Sr3CaPtO6 in R-3c by r²SCAN -> constant-volume heat capacity at 50 K 38 J/(mol K), constant-volume heat capacity at 100 K 106 J/(mol K), constant-volume heat capacity at 200 K 189 J/(mol K), constant-volume heat capacity at 298 K 227 J/(mol K), constant-volume heat capacity at 600 K 261 J/(mol K), constant-volume heat capacity at 1000 K 270 J/(mol K)
zinc iodate (Zn(IO3)2) in P21 by r²SCAN -> constant-volume heat capacity at 50 K 42.3 J/(mol K), constant-volume heat capacity at 100 K 91.8 J/(mol K), constant-volume heat capacity at 200 K 146.7 J/(mol K), constant-volume heat capacity at 298 K 175.5 J/(mol K), constant-volume heat capacity at 600 K 207.9 J/(mol K), constant-volume heat capacity at 1000 K 217.8 J/(mol K)